Computed values

compound	symmetry	system	method	surface energy per unit area [J/m2]
Sc6Ga2O (110)	Fm-3m	terminated by a half-occupied layer of Sc, with Sc2Ga2O beneath	r2SCAN meta-GGA	1.29